DFT results

Task: estimate the r²SCAN with HSE06 band edges result for a nitrogen-on-sulfur antisite defect (N_S) in calcium thiocyanate [C2/c, no. 15].
Answer: (+/0) level relative to the valence band maximum 0.51 eV, (+/0) level's depth below the conduction band minimum 4.08 eV, (0/-) level relative to the valence band maximum 1.40 eV and (0/-) level's depth below the conduction band minimum 3.19 eV

Task: estimate the r²SCAN result for Ba2RhSn2 [C2/m].
Answer: Drude plasma energy ħΩ_p 2.40 eV, RMS Fermi velocity 3.74 ×10⁵ m/s, interconnect figure of merit ρλ 35.0 ×10⁻¹⁶ Ω m², minimum plasma frequency 1.40 eV, Drude plasma energy (maximum over directions) 3.25 eV and best-axis ρλ 19.7 ×10⁻¹⁶ Ω m²

Task: estimate the r²SCAN result for Sc8PtAl2 [Immm].
Answer: magnetic moment per atom 0.00 μB/atom

Q: What does r²SCAN+rVV10 give for C12H13N7O3 [P-1, no. 2]?
A: The energy above the ground-state hull is 174 meV atom⁻¹, the atomization energy per atom is 4.95 eV per atom and the ρ_calc is 1.61 g cm⁻³.

Q: What does r²SCAN+U+rVV10 give for KMnBr3 [Pnma, no. 62]?
A: The bulk modulus B is 25 GPa.

Task: estimate the HSE06 result for an Au3SnP7(010) slab [P21/m, no. 11] (Au-terminated, with 2 P beneath, from the bulk band edges).
Answer: surface EA 5.11 eV

Task: estimate the r²SCAN result for pyrite-type cobalt diselenide.
Answer: interband part of Im ε(ω) at a photon energy of 3 eV 10 and interband part of Im ε(ω) at a photon energy of 5 eV 10

Q: What does r²SCAN+U give for MnV(P2O7)2 [P1, no. 1]?
A: The C45 is 17.9 GPa, the C46 is -3.5 GPa and the C56 is 1.3 GPa.